DFT results

Compound, Symmetry, System, Theory, Remark, Result
AlPoAt, No. 14, -, r2SCAN+rVV10, -, distance to the convex hull 0.0 meV/atom; D_calc 6.40 g cm⁻³; DFT+SOC formation energy -0.274 eV/atom
BaZnCr2O8 (barium zinc chromium oxide), No. 148, valence-band holes, HSE06 with spin–orbit coupling, -, maximum S²σ/τ at room temperature 24 ×10¹⁰ W/(m K² s); maximum S²σ/τ at 600 K 30 ×10¹⁰ W/(m K² s); maximum S²σ/τ at 900 K 29 ×10¹⁰ W/(m K² s)
Cs-In-Sn-Bi compound Cs4InSn2Bi, No. 15, (11-2) facet, r2SCAN, -, surface formation energy 0.16 J m-2
Ag-Au-In-Sn compound Ag4Au2InSn, No. 156, 1 + 1 superlattice, PET-OMAD-S (machine-learned potential), -, K_0 97 GPa
Sc-Pd-Al compound Sc2PdAl8, No. 123, -, r2SCAN, -, elastic constant C11 206 GPa; elastic constant C12 29.6 GPa; elastic constant C13 58.9 GPa; elastic constant C33 189 GPa; elastic constant C44 73.8 GPa; elastic constant C66 56.5 GPa
NH4Y(SO4)2·H2O, No. 14, -, r2SCAN, -, sulfur 3p occupation number per atom 1.2; centre of gravity of the occupied S 3p states with respect to the top of the valence band -5.93 eV; oxygen 2p occupation number per atom 4.9; centre of gravity of the occupied O 2p states with respect to the top of the valence band -2.79 eV
B6AsP3Sb2, P1, -, PBEsol, -, V/N 13.7 A^3/atom
Sr3Si2As4, No. 15, -, r2SCAN+rVV10 and r2SCAN, -, wavenumber of the most intense infrared band 358 cm^-1; integrated IR intensity (strongest peak) 711 km/mol; total integrated IR intensity 2690 km/mol; highest longitudinal-optic (LO) polar mode frequency 476 cm^-1
Rb2K4O, P-6m2, -, r2SCAN, -, ratio of the second-largest to the largest principal plasma energy 1; solar absorptance of a flat surface 32 %; visible light transmittance of a film 10 nm thick 92 %; plasmonic figure of merit −ε′/ε″ at 633 nm 1.93; reflectance R at λ = 633 nm 63 %; reflectance difference between polarizations at 633 nm 4 points
Ba2NF, R-3m, at 6 GPa, PBEsol, doubtful, average ε_∞ 5.726; mean long-wavelength refractive index 2.393
ordered Hg0.2Cd0.8S0.4Se0.6, No. 160, -, r2SCAN, without LO-TO splitting, top zone-centre optical mode 282 cm^-1
Sc-Ag compound Sc3Ag4, No. 139, -, r2SCAN, -, scandium 3d occupation number per atom 1.9; E_F-referenced center of mass of the occupied Sc 3d partial DOS -1.49 eV; silver 4d occupation number per atom 9.8; E_F-referenced center of mass of the occupied Ag 4d partial DOS -5.22 eV